Calculated properties

| Crystal | Symmetry | System | Theory | Energy separation between the deepest defect level and the nearest band edge [eV] | Hi donor level below the CBM [eV] | Acceptor level above the VBM [eV] |
|---|---|---|---|---|---|---|
| Pd(NO3)2 | P21/c | interstitial H | r2SCAN+rVV10, against HSE06's band edges | 1.61 | 1.93 | 2.88 |